First-principles data

rhombohedral GeS [R3̄m, No. 166], temperature: 300, bands: hse06, carriers: holes, doping: 19; AMSET without the carriers' screening of phonons (r2SCAN's bands fitted to HSE06's, with spin-orbit coupling); p-type Seebeck coefficient S (10¹⁹ cm⁻³, 300 K, AMSET) 307 uV/K; AMSET power factor S²σ at optimal hole doping at room temperature 11.4 μW/(cm K²); (S²σ)_max for hole doping along the highest-PF axis (AMSET, T = 300 K) 12.5 μW/(cm K²); p-type power factor anisotropy at room temperature (AMSET, best-axis peak over worst-axis value at the same doping) 1.4; dimensionless figure of merit at room temperature, optimized over hole concentration, for an assumed phonon thermal conductivity 0.27